First-principles data

HfZrN in P3m1 by r2SCAN (remark: metallic, and in good metals electrons carry most of the heat) -> electronic thermal conductivity from the Wiedemann–Franz law at 300 K 13 W m-1 K-1, bulk modulus divided by modulus of rigidity 1.97, longitudinal sound velocity 5.27 km s⁻¹, transverse wave speed c_T 2.90 km s⁻¹, average speed of sound 3.23 km s⁻¹, Θ_D 383 K, minimum phonon thermal conductivity 0.97 W m-1 K-1
AgBiMoO5 in C2/c by r2SCAN -> molybdenum 4d occupation number per atom 3.5, Mo 4d-band center vs. VBM (occupied states) -6.54 eV, oxygen 2p occupation number per atom 4.8, O 2p-band center vs. VBM (occupied states) -4.61 eV
LaScNi2Sn2 in P-3m1 by r2SCAN -> mean imaginary part of the interband dielectric function from 800 to 2500 nm 20
Ta3Co4Al in P4/mmm by EAM (force field) -> compression modulus 165 GPa
Li2YAtO6 in R-3 by r2SCAN -> effective mass of electrons 1.20 m₀
WAlGe in I4mm by r2SCAN -> average QTAIM atomic volume of W 21.4 Å³, average QTAIM atomic volume of Al 6.8 Å³, average QTAIM atomic volume of Ge 16.8 Å³
CoCmO3 in R-3c by r2SCAN+U -> theoretical minimum vertical gap between the valence and conduction bands 1.43 eV, theoretical fundamental gap including spin–orbit effects 0.78 eV
Sr6Ag3Al2Sn in C2 by MACE-MPA-0 (machine-learned potential) -> mean atomic volume 34 Å^3/atom
PmGdV2O8 in I-4m2 by r2SCAN -> mean atomic volume 14 Å^3/atom
Rb2Au(HF2)F4 in I4/mmm by r2SCAN -> nearest-neighbour bond length d(H–F) 1.15 Å, nearest-neighbour bond length d(Au–F) 1.93 Å, nearest-neighbour bond length d(Rb–F) 3.01 Å
NaNpF5 in C2/c by r2SCAN -> saturation magnetisation μ_0M_s 0.28 T
Ba6Bi2SbI3 in C2/m by r2SCAN+rVV10 -> nearest-neighbour bond length d(Ba–Sb) 3.43 Å, nearest-neighbour bond length d(Ba–Bi) 3.46 Å, nearest-neighbour bond length d(Ba–I) 3.71 Å